{"compound": "Mg3Mn2HgSe6", "space_group": "P3m1, #156", "method": "r2SCAN+rVV10", "remark": "not the ground state", "unit cell volume [Å³]": 315.5, "number of formula units Z": 1}
{"compound": "CsSc2ThAsTe3", "space_group": "R3m, #160", "method": "r²SCAN", "unit cell volume (hexagonal axes) [Å³]": 743.0, "number of atoms in the cell": 24, "volume per atom [Å³]": 30.96}
{"compound": "GaCuO2", "space_group": "C2/m, #12", "method": "SCAN+rVV10", "unit cell volume [Å³]": 86.78, "number of formula units Z": 2, "volume per atom [Å³]": 10.85}
{"compound": "CdAu2Sn", "space_group": "Fm-3m, #225", "method": "r²SCAN", "unit cell volume [Å³]": 327.1, "number of formula units Z": 4}
{"compound": "Ru3Zn", "space_group": "P-6m2, #187", "method": "r²SCAN", "unit cell volume (4 atoms) [Å³]": 54.32}
{"compound": "Si3N4", "space_group": "C2/m, #12", "method": "GGA-PBEsol", "unit cell volume [Å³]": 1251, "number of formula units Z": 16}
{"compound": "Bi2Pd", "space_group": "I4/mmm", "method": "GGA-PBE", "unit cell volume (Z = 2) [Å³]": 153.1}
{"compound": "NbN", "space_group": "Fm-3m, #225", "method": "r2SCAN0", "unit cell volume (Z = 4) [Å³]": 84.00}
{"compound": "BaCa3BiTe2Br", "space_group": "Immm", "method": "r²SCAN", "unit cell volume (16 atoms) [Å³]": 570.2}
{"compound": "Ga4TeSe2S", "space_group": "P3m1", "method": "PBE+D3(BJ)", "unit cell volume [Å³]": 202.0, "number of formula units Z": 1}
{"compound": "MgAl2Se4", "space_group": "I-42m", "method": "GGA-PBEsol", "unit cell volume (14 atoms) [Å³]": 346.0}
{"compound": "zinc-blende InSb", "space_group": "F-43m", "method": "PET-OMat-S+D3(BJ) (machine-learned potential)", "unit cell volume (Z = 4) [Å³]": 281.5}
{"compound": "Ta2Mo", "space_group": "Fmmm, #69", "method": "r²SCAN", "unit cell volume [Å³]": 205.9, "number of formula units Z": 4}
{"compound": "FePd2Co3Ni3", "space_group": "P31m, #157", "method": "EAM (force field)", "unit cell volume (9 atoms) [Å³]": 109.0}
{"compound": "B2 RhGa", "method": "SOGGA11", "unit cell volume (Z = 1) [Å³]": 28.19}
{"compound": "GaIn4P2As3", "space_group": "Imm2, #44", "method": "HSE", "unit cell volume (20 atoms) [Å³]": 523.8}
{"compound": "Au3Cu5", "space_group": "Cmmm, #65", "method": "BEEF-vdW", "unit cell volume [Å³]": 236.3, "number of formula units Z": 2}
{"compound": "Sc2InBN4", "space_group": "P3m1, #156", "method": "GGA-PBE", "unit cell volume [Å³]": 105.0, "number of formula units Z": 1}
{"compound": "Co2Al", "space_group": "P-3m1, #164", "method": "PET-OMat-S (machine-learned potential)", "unit cell volume (Z = 2) [Å³]": 68.75, "volume per atom [Å³]": 11.46}
{"compound": "Ca5Bi2O2", "space_group": "P4/mmm", "method": "PBEsol+D3", "unit cell volume (Z = 1) [Å³]": 207.5}
{"compound": "In4Te2SeS", "space_group": "R3m", "method": "r2SCAN+D3(BJ)", "unit cell volume (hexagonal axes) [Å³]": 761.1, "number of formula units Z": 3}
{"compound": "BaHfS3", "space_group": "P4mm", "method": "MACE-MPA-0 (machine-learned potential)", "unit cell volume [Å³]": 124.6, "number of atoms in the cell": 5}
{"compound": "NbAu2Ag", "space_group": "P4/mmm, #123", "method": "HSE", "unit cell volume (Z = 1) [Å³]": 69.69, "volume per atom [Å³]": 17.42}
{"compound": "Ta3Zr3VBi2", "space_group": "P-62m, #189", "method": "PET-OMat-S (machine-learned potential)", "unit cell volume (9 atoms) [Å³]": 189.7, "volume per atom [Å³]": 21.07}